Computed values

MS1 gives KMgZnBO3Br2 (space group R3) a unit cell volume (hexagonal axes) of 628.8 Å³, a number of atoms in the cell of 27 and a volume per atom of 23.29 Å³. GGA-PBEsol predicts that RhIrGa2 (space group Fm-3m) has a cell volume V of 217.8 Å³, a number of formula units Z of 4 and a volume per atom of 13.61 Å³. r2SCAN+rVV10 gives AgPS3 (space group P42/mnm, no. 136) a unit cell volume of 465.8 Å³ and a number of atoms in the cell of 20. GGA-PBEsol predicts that RuIr3GeSi3 (space group R3) has a unit cell volume (hexagonal axes) of 320.1 Å³ and a number of atoms in the cell of 24. r2SCAN+rVV10 gives CsBi3Se5 (space group Pnma, no. 62) a unit cell volume of 1153 Å³, a number of formula units Z of 4 and a volume per atom of 32.04 Å³. r2SCAN meta-GGA predicts that Ni6AlAs (space group P4/mmm) has a unit cell volume of 88.16 Å³ and a number of formula units Z of 1. r2SCAN+SOC predicts that VCuAl2 (space group P4/mmm, no. 123) has a conventional cell volume (4 atoms) of 53.70 Å³. r2SCAN meta-GGA predicts that PbCd6S7 (space group R3m, no. 160) has a cell volume V (hexagonal axes) of 1120 Å³, a number of atoms in the cell of 42 and a volume per atom of 26.66 Å³. PET-OMAD-S (machine-learned potential) predicts that PbSnSSe (space group R3m, no. 160) has a cell volume (hexagonal axes, Z = 6) of 624.5 Å³. r2SCAN meta-GGA gives Ti3CoN (space group Cmcm) a unit-cell volume of 252.0 Å³ and a number of atoms in the cell of 20. rVV10 gives Ba3Bi2TeO9 (space group P-3c1) a cell volume V (30 atoms) of 510.9 Å³. MACE-MPA-0 (machine-learned potential) predicts that magnetite (iron(II,III) oxide) (remark: not the ground state) has a unit cell volume (Z = 8) of 640.2 Å³. GGA-PBEsol gives BaSr2CaTe4 (space group Cmmm, no. 65) a unit cell volume (16 atoms) of 580.1 Å³. GGA-PBEsol gives In3P2As (space group Imm2) a volume of the conventional unit cell (12 atoms) of 315.7 Å³. TM predicts that LiKSO4 (space group I-4, no. 82) has a cell volume of 217.5 Å³ and a number of atoms in the cell of 14. r2SCAN+rVV10 gives K2CuAs (space group Cmcm, no. 63) a volume of the conventional unit cell of 433.1 Å³ and a number of formula units Z of 4. HSE06 hybrid DFT predicts that Pd3Ge (space group I4/mcm, no. 140) has a cell volume (Z = 4) of 237.1 Å³. HSE06 hybrid DFT gives YCuS2 (space group P3m1) a unit cell volume (Z = 1) of 82.31 Å³. Stillinger-Weber (force field) predicts that CdZnTe2 (space group P-4m2, no. 115) has a volume of the unit cell of 124.2 Å³ and a number of formula units Z of 1. r2SCAN meta-GGA predicts that Re3TiS4Te4 (space group R3m) has a unit cell volume (hexagonal axes) of 807.4 Å³, a number of atoms in the cell of 36 and a volume per atom of 22.43 Å³. r2SCAN+rVV10 gives Cs2AuInCl6 (space group Fm-3m, no. 225) a volume of the conventional unit cell (40 atoms) of 1134 Å³. r2SCAN+rVV10 predicts that Sr2Zr7O16 (space group R-3, no. 148) has a unit-cell volume (hexagonal axes) of 950.2 Å³ and a number of atoms in the cell of 75. GGA-PBEsol gives B2 PtAl (space group Pm-3m, no. 221) a cell volume V (2 atoms) of 28.78 Å³ and a volume per atom of 14.39 Å³. PET-OMAD-S (machine-learned potential) gives Ta4Cr (space group R-3m, no. 166) a cell volume (hexagonal axes, 15 atoms) of 245.8 Å³ and a volume per atom of 16.39 Å³. MACE-MPA-0 (machine-learned potential) predicts that Na3VS3Se (space group R3m, no. 160) has a volume of the unit cell (hexagonal axes, 24 atoms) of 977.5 Å³. MACE-MPA-0 (machine-learned potential) gives RbCuC2 (space group P42/mmc, no. 131) a unit-cell volume (8 atoms) of 189.9 Å³. TPSS gives ZnTe (space group F-43m) a volume of the unit cell (Z = 4) of 228.9 Å³ and a volume per atom of 28.61 Å³. GGA-PBEsol predicts that VMnAl2 (space group F-43m, no. 216) has a volume of the conventional unit cell (Z = 4) of 201.5 Å³. GGA-PBEsol predicts that Rh7Zn (space group Fm-3m) has a volume of the conventional unit cell of 430.6 Å³ and a number of atoms in the cell of 32. SevenNet-l3i5 (machine-learned potential) predicts that CdAg3 (space group P63/mmc, no. 194) has a unit cell volume of 149.8 Å³ and a number of formula units Z of 2. r2SCAN+rVV10 predicts that Pr4BBr5 (space group C2/m, no. 12) has a unit cell volume of 609.4 Å³ and a number of atoms in the cell of 20. r2SCAN meta-GGA gives ErAl3(BO3)4 (space group R32) a unit cell volume (hexagonal axes) of 534.6 Å³, a number of atoms in the cell of 60 and a volume per atom of 8.910 Å³.